BaAu2Sb2 (P4/nmm) was studied in r2SCAN+rVV10, where its real part ε_1 of the complex permittivity for 633 nm light equals 3.0 and its ε″(633 nm) equals 16.
Within DFT-PBEsol, Cd₂MgSSe₂ (No. 36) is found to have a V/N of 26.2 Å³/atom.
Within r2SCAN+U, at the ground state's structure, AlCaLuO₄ (No. 62) is found to have a Ce(III) 5d level depth below E_C (est.) of 0.32 eV.
Within r2SCAN+rVV10, Tl3USb3S8 (R-3m) is found to have a VB1–VB2 splitting in the spin channel of the VBM of 0.00 eV.
Ga₃SnSr₂ (No. 69) was studied in DFT (r2SCAN), where its partial DOS of Sr 4d states at E_F per eV and Sr atom equals 0.32, its partial DOS of Ga 4s states at E_F per eV and Ga atom equals 0.003, its partial DOS of Ga 4p states at E_F per eV and Ga atom equals 0.18, its partial DOS of Sn 5s states at E_F per eV and Sn atom equals 0.008 and its partial DOS of Sn 5p states at E_F per eV and Sn atom equals 0.18.
BaBiGaO₄ (No. 11) was studied in DFT (r2SCAN), where its F_vib(50 K) equals 52 meV/atom, its F_vib(100 K) equals 48 meV/atom, its F_vib(200 K) equals 32 meV/atom, its F_vib(298 K) equals 7 meV/atom, its F_vib(600 K) equals -109 meV/atom and its F_vib(1000 K) equals -318 meV/atom.
Within DFT (r2SCAN), Zr2PdCu2 (P4/mbm) is found to have an optical reflectivity R at 450 nm of 47 %, an optical reflectivity R at 550 nm of 41 %, an optical reflectivity R at 633 nm of 52 % and an optical reflectivity R at 650 nm of 53 %.
AgGaSc₃ (No. 63) was studied in DFT (r2SCAN), where its V/N equals 20.6 Å³/atom.
Cr₄GaN₂Zn (No. 187) was studied in DFT (r2SCAN), where its magnitude of C_Q(Ga) equals 50.2 MHz, its highest nuclear quadrupole resonance frequency of gallium equals 25.2 MHz, its V_zz at the N nucleus equals 0.52 ×10²¹ V/m², its N quadrupolar asymmetry parameter η_Q equals 0.06, its magnitude of C_Q(N) equals 0.258 MHz and its highest nuclear quadrupole resonance frequency of nitrogen equals 0.198 MHz.
GeSi₃Ta₃Zr (No. 6) was studied in DFT-PBEsol, where its ΔH_f equals -0.51 eV/atom.
Within DFT (r2SCAN), Zr2Rh2Ga (Immm) is found to have a d_NN(Rh–Ga) of 2.55 Å and a d_NN(Zr–Rh) of 2.71 Å.
Cu₂MnO₂₄P₆Ti₃ (No. 1) was studied in r2SCAN+U, where its current spin polarization equals 100 %.
Within DFT (LDA), Cu₃Ti₅ (No. 229) (remark: doubtful: the average over energy may be far from the value at the Fermi level itself, and can even change the other way) is found to have an electronic density of states near the Fermi level (within about 0.4 eV) of 1.436 states/eV per atom.
Fe₂MnSn (No. 123) was studied in MACE-MPA-0 (machine-learned potential) (remark: doubtful: it relaxed to a cell whose proportions differ from the given one's by over 8%), where its ΔH_f equals 0.09 eV/atom.
Measurements on NiZr2 (I4/mcm) find a = 6.47, c = 5.24 Å (CuAl2 type, X-ray diffraction). Within hybrid DFT (HSE06), C16 NiZr₂ (No. 140) is found to have an a of 6.413 Å and a cell length c of 5.353 Å.
Experimentally, HoRh2 (Fd-3m) has a = 7.426 Å (C15 Cu2Mg type). HoRh₂ (No. 227) was studied in vdW-DF2, where its a equals 7.712 Å.
Within r2SCAN+rVV10, C₁₆H₁₆Cl₂N₂O₃ (No. 2) is found to have an energy above the ground-state hull of 301 meV/atom, an E_coh of 4.83 eV/atom and a density of 1.53 g/cm³.
Within hybrid DFT (HSE06), GeMg₂O₆Sn (No. 146) is found to have a ΔH_f of -2.15 eV/atom.
LaZnB5O10 (P21/c) was studied in DFT (r2SCAN), where its C46 equals -4.6 GPa.
Within DFT (r2SCAN), TiPdPtCu (I-4m2) is found to have a maximum ρλ over the transport axes of 20.5 ×10⁻¹⁶ Ω m².
Within r2SCAN+U+rVV10, Br₄KV (No. 2) is found to have a magnetisation μ_0M of 0.13 T.
YN (P63/mmc) was studied in DFT (r2SCAN), where its B/G equals 2.48, its v_l equals 6.51 km/s, its S-wave velocity V_S equals 3.33 km/s, its v_m equals 3.73 km/s, its T_Debye equals 431 K and its amorphous limit of the lattice thermal conductivity equals 1.1 W/(m·K).
Within r2SCAN+U, BiLi₃MnO₆ (No. 5) is found to have an effective electron mass in the b direction of 0.78 m0, an effective electron mass along a* of 1.0 m0 and an electron effective mass along c of 3.1 m0.
Within DFT (r2SCAN), Co₈Y₃Zr (No. 160) is found to have a magnetisation μ_0M of 0.49 T and a spin polarization ratio at the Fermi level of -58 %.